Simulation summary

tetragonal Ta6MoFe in I4/mmm, no. 139 by r2SCAN meta-GGA -> mean Bader charge (Ta) 0.23 e, mean Bader charge (Mo) -0.68 e, mean Bader charge (Fe) -0.68 e
hexagonal CePO4 in P6222, no. 180 by r2SCAN+U -> mean Bader charge (Ce) 2.30 e, mean Bader charge (P) 3.88 e, mean Bader charge (O) -1.55 e
trigonal Pt3AgAu2 in P-3m1, no. 164 by r2SCAN meta-GGA -> mean Bader charge (Pt) -0.12 e, mean Bader charge (Ag) 0.23 e, mean Bader charge (Au) 0.06 e
tetragonal GaTiSbO6 in P42nm, no. 102 by r2SCAN meta-GGA -> mean Bader charge (Ga) 2.06 e, mean Bader charge (Ti) 2.41 e, mean Bader charge (Sb) 3.11 e, mean Bader charge (O) -1.26 e